Simulation summary

* RhNiCu5 (space group Cm): HSE06 DOS within ~0.2 eV of E_F 0.274 states/eV per atom, degree of spin polarisation around E_F 7.32 %, largest on-site spin moment 0.708 μB
* TmPdIn intermetallic (space group P-62m, no. 189): r²SCAN mean atomic volume 21.0 Å^3/atom